Calculated properties

| Formula | Space group | Method | Remark | Formation energy [eV per atom] |
|---|---|---|---|---|
| Ge2SSeTe2 | Pm | MS-B86bl | doubtful: it includes the strain energy of another functional's geometry | -0.03 |
| AuCu3-type LuPt3 | - | GGA-PBE | - | -1.02 |